compound, symmetry, method, result
GeIrS4, "C2/m, monoclinic", r²SCAN+rVV10, mean Bader basin volume (Ge) 11.2 Å³; mean Bader basin volume (Ir) 15.0 Å³; mean Bader basin volume (S) 21.9 Å³
Y4GeBiTe2, "P2/m, monoclinic", r²SCAN+rVV10, mean Bader basin volume (Y) 17.0 Å³; mean Bader basin volume (Ge) 36.9 Å³; mean Bader basin volume (Bi) 42.1 Å³; mean Bader basin volume (Te) 41.8 Å³